formula  symmetry  functional  calculated band-gap energy [eV]
TiNbS3  P3m1  r²SCAN  0.0